DFT results

FeB-type hafnium monosilicide was studied in r²SCAN, where its cell volume equals 135.1 Å³ and its number of formula units Z equals 4.
Within r²SCAN, MoRh6Zn5 (space group Cmmm) is found to have a cell volume V of 325.7 Å³ and a number of formula units Z of 2.
Within MACE-MPA-0 (machine-learned potential), spinel tin nitride is found to have a volume of the unit cell (56 atoms) of 743.1 Å³.
Within PET-OMat-S (machine-learned potential), Fe3Au (space group Pm-3m) is found to have a conventional cell volume (4 atoms) of 53.59 Å³.
Within r²SCAN, La3Ga5HfO14 (space group P321) is found to have a cell volume of 307.7 Å³ and a number of atoms in the cell of 23.
Within GGA-PBEsol, TiMo (space group Cmmm) is found to have a cell volume (4 atoms) of 61.52 Å³.
PdNi3Sn4 (space group Pm) was studied in LDA, where its conventional cell volume (8 atoms) equals 133.1 Å³.
Within PET-OMat-S+D3(BJ) (machine-learned potential), zinc blende ZnS (space group F-43m) is found to have a unit cell volume (8 atoms) of 155.7 Å³.